formula & symmetry & case & functional & remark & result \\
\hline
cuspidine (Ca$_4$Si$_2$O$_7$F$_2$) & - & Si vacancy (V$_{Si}$), on the 4e position, fractional coordinates 0.23, 0.19, 0.63 & HSE06 & - & transition level below conduction band (+3/+2) 6.22 eV; transition level above valence band (+2/+1) 0.85 eV; transition level below conduction band (+2/+1) 5.60 eV; transition level above valence band (+1/0) 2.09 eV; transition level below conduction band (+1/0) 4.36 eV \\
BaSi$_4$O$_9$ & P$\bar{6}$c2, No. 188 & N atom occupying an O lattice site (N$_{O}$), Wyckoff site 6k, x = 0.4, y = 0.26, z = 0.25 & r²SCAN with HSE06 band edges & - & transition level below conduction band (+1/0) 5.88 eV; transition level above valence band (0/-1) 2.11 eV; transition level below conduction band (0/-1) 4.08 eV \\
HgCd$_2$Te$_2$Se & Cmc2$_1$, No. 36 & Hg vacancy (V$_{Hg}$) & HSE06 & - & transition level below conduction band (+2/0) 0.84 eV; transition level above valence band (0/-2) 0.54 eV; transition level below conduction band (0/-2) 0.47 eV \\
Sr$_3$P$_6$O$_6$N$_8$ & P$\bar{3}$, No. 147 & N self-interstitial (N$_{i}$) & r²SCAN with HSE06 band edges & further charges may be stable & transition level below conduction band (+3/+2) 5.46 eV; transition level above valence band (+2/+1) 1.18 eV; transition level below conduction band (+2/+1) 4.83 eV; transition level above valence band (+1/-1) 1.78 eV; transition level below conduction band (+1/-1) 4.23 eV \\
Bi3B5O12 & Pnma & N on O's site, site 4c at 0.28 0.25 0.55 & r²SCAN+rVV10 with HSE06 band edges & - & transition level below conduction band (+3/+2) 4.53 eV; transition level above valence band (+2/+1) 1.26 eV; transition level below conduction band (+2/+1) 3.44 eV; transition level above valence band (+1/-1) 1.36 eV; transition level below conduction band (+1/-1) 3.34 eV \\
ordered W$_{0.5}$Mo$_{0.5}$Se$_2$ & P$\bar{6}$m2, No. 187 & Ni atom occupying a W lattice site (Ni$_{W}$) & HSE06 & further charges may be stable & transition level below conduction band (+1/0) 1.21 eV; transition level above valence band (0/-1) 0.73 eV; transition level below conduction band (0/-1) 0.69 eV \\
zinc-blende ZnO & - & C atom occupying an O lattice site (C$_{O}$) & DD-RSH-CAM & - & transition level below conduction band (+4/+3) 2.04 eV; transition level above valence band (+1/0) 2.19 eV; transition level below conduction band (+1/0) 1.54 eV; transition level above valence band (0/-1) 3.35 eV; transition level below conduction band (0/-1) 0.38 eV \\
Bi$_2$WO$_4$(TeO$_3$)$_2$ & C2/c, No. 15 & Bi vacancy (V$_{Bi}$) & HSE06 & further charges may be stable & transition level below conduction band (+2/+1) 3.13 eV; transition level below conduction band (+1/-1) 2.99 eV; transition level above valence band (-1/-3) 1.12 eV; transition level below conduction band (-1/-3) 2.79 eV \\